Simulation summary

Na5MnZr2F15 [Cmcm]
functional: r2SCAN+U
mean Mn spin moment together with the spin it induces in its surroundings: 5 μB

Sr₂LaIrO₆ [R3̄]
functional: r2SCAN
mean Ir spin moment together with the spin it induces in its surroundings: 1.98 μB

Mn₂VGe [Fm3̄m]
functional: r2SCAN
mean Mn spin moment together with the spin it induces in its surroundings: 3.48 μB
mean V spin moment together with the spin it induces in its surroundings: 2.05 μB

manganese thiogallate [I4̄2m]
functional: r2SCAN
mean Mn spin moment together with the spin it induces in its surroundings: 5 μB

CrIrF₆ [R3̄]
functional: r2SCAN+U
mean Cr spin moment together with the spin it induces in its surroundings: 3 μB

monoclinic ferric phosphate
functional: r2SCAN+U
mean Fe spin moment together with the spin it induces in its surroundings: 5 μB

Co₂Ta₉S₆ [P6̄2m]
functional: r2SCAN
remark: The state that began with all its spins parallel has lost its moments, and lies 16 meV per spin above this order in r2SCAN, which is far less than parallel spins do in the model. So its spins don't follow the model, and none of these values can be relied on
mean Co spin moment together with the spin it induces in its surroundings: 0.69 μB

ScCoGe [P6̄2m]
functional: r2SCAN
mean Co spin moment together with the spin it induces in its surroundings: 1.18 μB

Sr2FeHfO6 [P4/mmm]
functional: r2SCAN
mean Fe spin moment together with the spin it induces in its surroundings: 3.93 μB

Ti₄VO₈ [P1]
functional: r2SCAN+U
mean V spin moment together with the spin it induces in its surroundings: 3 μB

EuPd [Cmcm]
functional: r2SCAN+U
mean Eu spin moment together with the spin it induces in its surroundings: 7.08 μB

VIrPt2 [Ama2]
functional: r2SCAN
mean V spin moment together with the spin it induces in its surroundings: 0.54 μB

BaY₂CoO₅ [Pnma]
functional: r2SCAN+U
mean Co spin moment together with the spin it induces in its surroundings: 3 μB

HgMn(SeO₄)₂ [C2/m]
functional: r2SCAN+U
mean Mn spin moment together with the spin it induces in its surroundings: 5 μB

Sr2AgF6 [Cmce]
functional: r2SCAN
mean Ag spin moment together with the spin it induces in its surroundings: 1 μB

VTeSe [C2/m]
functional: r2SCAN
mean V spin moment together with the spin it induces in its surroundings: 1.35 μB